DFT results

Compound	Symmetry	Functional	Remark	Result
Rh2ZnAl	P4/mmm	r2SCAN meta-GGA	-	elastic stiffness C11 331 GPa; elastic stiffness C12 145 GPa; elastic stiffness C13 148 GPa; elastic stiffness C33 315 GPa; elastic stiffness C44 119 GPa; elastic stiffness C66 116 GPa
Ba₄GaSi₃	Pmm2	r2SCAN meta-GGA	-	elastic stiffness C44 18.7 GPa; elastic stiffness C55 10.5 GPa; elastic stiffness C66 37.5 GPa
Sc5ZrIr6	Immm	r2SCAN meta-GGA	elastically unstable	elastic stiffness C44 81.9 GPa; elastic stiffness C55 -52.1 GPa; elastic stiffness C66 81.6 GPa
CsCuS₃Zr	Cmcm	r2SCAN meta-GGA	-	elastic stiffness C11 113 GPa; elastic stiffness C12 18.4 GPa; elastic stiffness C13 15.9 GPa; elastic stiffness C22 57.7 GPa; elastic stiffness C23 19.1 GPa; elastic stiffness C33 138 GPa
In2Sn3S7	P21/m	r2SCAN meta-GGA	-	elastic stiffness C11 74.1 GPa; elastic stiffness C12 21.6 GPa; elastic stiffness C13 19.3 GPa; elastic stiffness C22 106 GPa; elastic stiffness C23 24.4 GPa; elastic stiffness C33 52.0 GPa
Ca₂O₆PtSc	P2₁/c	r2SCAN meta-GGA	-	elastic stiffness C11 247 GPa; elastic stiffness C12 141 GPa; elastic stiffness C13 104 GPa; elastic stiffness C22 277 GPa; elastic stiffness C23 105 GPa; elastic stiffness C33 293 GPa
CaIrO3-type Fe₂O₃	-	r²SCAN+U	elastically unstable	elastic stiffness C44 -7.1 GPa; elastic stiffness C55 10.9 GPa; elastic stiffness C66 58.2 GPa
Hf₄PdZn₃	P4/mmm	r2SCAN meta-GGA	-	elastic stiffness C11 159 GPa; elastic stiffness C12 118 GPa; elastic stiffness C13 120 GPa; elastic stiffness C33 157 GPa; elastic stiffness C44 68.1 GPa; elastic stiffness C66 70.1 GPa
Bi17W3O34	P1	r²SCAN+U	-	elastic stiffness C11 73.4 GPa; elastic stiffness C12 29.7 GPa; elastic stiffness C13 32.1 GPa; elastic stiffness C22 98.7 GPa; elastic stiffness C23 38.2 GPa; elastic stiffness C33 95.2 GPa
MnTa2F12	P-1	r²SCAN+U+rVV10	-	elastic stiffness C44 17.5 GPa; elastic stiffness C55 19.9 GPa; elastic stiffness C66 12.1 GPa; elastic stiffness C14 -4.2 GPa; elastic stiffness C15 -1.4 GPa; elastic stiffness C16 0.8 GPa
AgCd₂GaS₄	Pmn2₁	r2SCAN meta-GGA	-	elastic stiffness C11 87.8 GPa; elastic stiffness C12 52.0 GPa; elastic stiffness C13 45.6 GPa; elastic stiffness C22 87.5 GPa; elastic stiffness C23 45.8 GPa; elastic stiffness C33 103 GPa
VRuIr2	P4/mmm	r2SCAN meta-GGA	-	elastic stiffness C11 496 GPa; elastic stiffness C12 261 GPa; elastic stiffness C13 247 GPa; elastic stiffness C33 504 GPa; elastic stiffness C44 265 GPa; elastic stiffness C66 278 GPa
CrSe₆V₂	C2/m	r²SCAN+rVV10	-	elastic stiffness C11 45.7 GPa; elastic stiffness C12 20.0 GPa; elastic stiffness C13 36.2 GPa; elastic stiffness C22 117 GPa; elastic stiffness C23 21.2 GPa; elastic stiffness C33 63.9 GPa
La₂(HPO₃)₃·2H₂O	P1̄	r2SCAN meta-GGA	-	elastic stiffness C45 2.4 GPa; elastic stiffness C46 3.3 GPa; elastic stiffness C56 -2.1 GPa
B₂Se₇Tl₂	C2/c	r²SCAN+rVV10	-	elastic stiffness C46 0.7 GPa
Ag₂HgSSe₃Si	Cm	r²SCAN+rVV10 and r²SCAN	-	elastic stiffness C11 61.5 GPa; elastic stiffness C12 39.1 GPa; elastic stiffness C13 46.6 GPa; elastic stiffness C22 60.7 GPa; elastic stiffness C23 33.6 GPa; elastic stiffness C33 55.2 GPa
BBa₂Pt₆Si	R3̄m	r2SCAN meta-GGA	-	elastic stiffness C11 139 GPa; elastic stiffness C12 106 GPa; elastic stiffness C13 135 GPa; elastic stiffness C33 180 GPa; elastic stiffness C44 39.6 GPa; elastic stiffness C14 -6.9 GPa
Cl₈Mo₂N	P2/c	r²SCAN+U+rVV10	-	elastic stiffness C44 5.5 GPa; elastic stiffness C55 9.2 GPa; elastic stiffness C66 7.0 GPa; elastic stiffness C15 -0.6 GPa; elastic stiffness C25 -1.2 GPa; elastic stiffness C35 -1.1 GPa
C₉H₁₄Br₅Cu₂N	P1̄	r²SCAN+rVV10	-	elastic stiffness C45 -1.0 GPa; elastic stiffness C46 -1.7 GPa; elastic stiffness C56 2.2 GPa
Ta₆W	C2/m	r2SCAN meta-GGA	-	elastic stiffness C44 72.5 GPa; elastic stiffness C55 73.1 GPa; elastic stiffness C66 75.5 GPa; elastic stiffness C15 9.9 GPa; elastic stiffness C25 -3.6 GPa; elastic stiffness C35 -3.3 GPa
LaFeNiAs2	I-4m2	r2SCAN meta-GGA	-	elastic stiffness C11 181 GPa; elastic stiffness C12 59.4 GPa; elastic stiffness C13 75.9 GPa; elastic stiffness C33 97.7 GPa; elastic stiffness C44 43.3 GPa; elastic stiffness C66 44.5 GPa
PdRu₂Y₃	P4/mmm	r2SCAN meta-GGA	-	elastic stiffness C11 202 GPa; elastic stiffness C12 64.9 GPa; elastic stiffness C13 69.7 GPa; elastic stiffness C33 187 GPa; elastic stiffness C44 37.0 GPa; elastic stiffness C66 39.5 GPa
As₃In₅Se₃	Pmm2	r²SCAN+rVV10	-	elastic stiffness C11 81.7 GPa; elastic stiffness C12 13.9 GPa; elastic stiffness C13 28.2 GPa; elastic stiffness C22 78.7 GPa; elastic stiffness C23 28.6 GPa; elastic stiffness C33 51.5 GPa
CsFO₇P₂Si	P2₁	r2SCAN meta-GGA	-	elastic stiffness C11 152 GPa; elastic stiffness C12 27.5 GPa; elastic stiffness C13 18.1 GPa; elastic stiffness C22 56.7 GPa; elastic stiffness C23 26.9 GPa; elastic stiffness C33 49.3 GPa
Magnéli phase O₁₁Ti₆	P1̄	r²SCAN+U	-	elastic stiffness C44 83.9 GPa; elastic stiffness C55 106 GPa; elastic stiffness C66 98.8 GPa; elastic stiffness C14 -11.5 GPa; elastic stiffness C15 -12.6 GPa; elastic stiffness C16 -29.9 GPa
ScCo6P4	P-6m2	r2SCAN meta-GGA	-	elastic stiffness C11 389 GPa; elastic stiffness C12 125 GPa; elastic stiffness C13 133 GPa; elastic stiffness C33 384 GPa; elastic stiffness C44 88.1 GPa
C4H7K3O12P2	P-1	r²SCAN+rVV10	-	elastic stiffness C44 8.9 GPa; elastic stiffness C55 8.5 GPa; elastic stiffness C66 11.4 GPa; elastic stiffness C14 -4.5 GPa; elastic stiffness C15 6.7 GPa; elastic stiffness C16 0.1 GPa
Y2Pd3GaAl4	P-4m2	r2SCAN meta-GGA	-	elastic stiffness C11 124 GPa; elastic stiffness C12 100 GPa; elastic stiffness C13 97.0 GPa; elastic stiffness C33 148 GPa; elastic stiffness C44 38.5 GPa; elastic stiffness C66 32.6 GPa
F₁₈Mn₇	P1̄	r²SCAN+U	-	elastic stiffness C11 58.5 GPa; elastic stiffness C12 18.9 GPa; elastic stiffness C13 14.7 GPa; elastic stiffness C22 72.6 GPa; elastic stiffness C23 19.0 GPa; elastic stiffness C33 34.0 GPa
Mo₄Nb₄W₃	C2/m	r2SCAN meta-GGA	-	elastic stiffness C44 117 GPa; elastic stiffness C55 121 GPa; elastic stiffness C66 102 GPa; elastic stiffness C15 22.0 GPa; elastic stiffness C25 -27.5 GPa; elastic stiffness C35 5.0 GPa
O₁₃P₄Pb₃	P1̄	r2SCAN meta-GGA	-	elastic stiffness C45 7.7 GPa; elastic stiffness C46 -5.3 GPa; elastic stiffness C56 4.9 GPa
In₅Te₆	C2/m	r²SCAN+rVV10	-	elastic stiffness C46 5.3 GPa